Simulation summary

We ran PBEsol on a (001) film of TiScSi (thickness t ≈ 7 Å (ordered-cell indices)) and found that its vacuum work function is 3.16 eV.
When trigonal SnNbS2Se2 (P-3m1) (biaxially strained by -0.5% in the (0001) plane) is calculated with r2SCAN+D3(BJ), the DOS near E_F (about ±0.2 eV) is 0.351 states/eV per atom, the elastic strain energy is 0.648 meV atom⁻¹ and the mean in-plane stress σ_∥ (positive = tensile) is -0.853 GPa.
We ran r2SCAN on hexagonal Ga12BaO19 (P6_3mc) (300 K) and found that its intragrain lattice thermal conductivity along a for a grain size of 100 nm is 3.2 W m-1 K-1, its b-axis lattice thermal conductivity of a single 100 nm grain is 3.2 W m-1 K-1 and its κ_L ∥ c (within one 100 nm grain) is 2.1 W m-1 K-1.
When B2 PdCu (Pm-3m) is calculated with r2SCAN, the K_0 is 174 GPa.
We ran r2SCAN on rhombohedral Rb2SnO6H6 (R-3) and found that its in-plane (ab) hole effective mass is 16 m0 and its hole mass parallel to the c-axis is 6.0 m0.
When orthorhombic GaPdBa (Pnma) is calculated with r2SCAN, from the optical spectrum, the ħω_p (Drude) is 3.06 eV.
We ran PBEsol on cubic AgCaSrSb (F-43m) and found that its lowest zone-centre optic mode frequency (negative when imaginary) is 62.89 cm^-1.
When ZnAl2O4 (I41/amd) (on the lattice of ZnV2O4) is calculated with r2SCAN, the median optical excitation energy is 12.04 eV.
We ran r2SCAN+U on orthorhombic Ce2CsBr7 (Pnma) and found that its m*_DOS (electrons) is 19 m0, its conduction band effective density of states N_c at 300 K is 2e+21 cm^-3, its ΔE to next CB (same spin) is 0.00 eV, its energy offset to the CBM of the other spin channel is 0.86 eV, its DOS effective mass m*_DOS (holes) is 14 m0 and its hole effective density of states (Nv) at 300 K is 1.4e+21 cm^-3.
When monoclinic SiP2O7 (P2_1/c) is calculated with HSE06, the calculated smallest valence-to-conduction band separation at the same k-point is 7.50 eV and the calculated electronic band gap E_g with SOC included is 7.50 eV.
When hexagonal Au2Sr2SbP (P-6m2) is calculated with r2SCAN+rVV10, the DOS at E_F with SOC is 0.06 per eV per atom.
When orthorhombic WNa4Se4S (Pnma) is calculated with r2SCAN+rVV10, the formation enthalpy is -0.94 eV/atom.